[r2SCAN] LiFe2Ge (Pmmn, orthorhombic): volume of the conventional unit cell (8 atoms) = 99.92 Å³, volume per atom = 12.49 Å³
[r2SCAN] Ba2RhO4 (I4/mmm, tetragonal): cell volume V (14 atoms) = 213.6 Å³
[PBE] Na3VP2Cl2 (Fmm2): cell volume V (Z = 4) = 921.5 Å³
[r2SCAN] Pb2WO5 (C2/m, monoclinic): unit cell volume = 564.8 Å³, number of formula units Z = 4
[r2SCAN+rVV10] SrCa7O8 (Fm-3m, cubic): unit cell volume = 901.1 Å³, number of formula units Z = 4
[SevenNet-0 (machine-learned potential)] CaZn7O12 (Im-3): cell volume = 439.5 Å³, number of atoms in the cell = 40
[r2SCAN] Ba2SrWO6 (Fm-3m, cubic): unit cell volume = 638.4 Å³, number of formula units Z = 4
[MACE-MPA-0 (machine-learned potential)] zinc blende InSb: unit cell volume = 289.0 Å³, number of atoms in the cell = 8